Calculations on Ti3NiS6 in R-3 with GFN1-xTB (tight binding) (remark: doubtful: it relaxed to a cell whose proportions differ from the given one's by over 8%) yield a volume of the unit cell (hexagonal axes) of 512.5 Å³ and a number of formula units Z of 3.
With SevenNet-l3i5 (machine-learned potential), we obtain for Sr3Ti2NbO9 in P4/mmm, tetragonal a conventional cell volume of 191.7 Å³, a number of formula units Z of 1 and a volume per atom of 12.78 Å³.